Simulation summary

DFT-r2SCAN run on CuLaTeS (#14) finished: cell volume = 381.0 Å³, number of atoms in the cell = 16
rev-vdW-DF2 run on bismuth selenochloride (#62) finished: cell volume (Z = 4) = 335.4 Å³, volume per atom = 27.95 Å³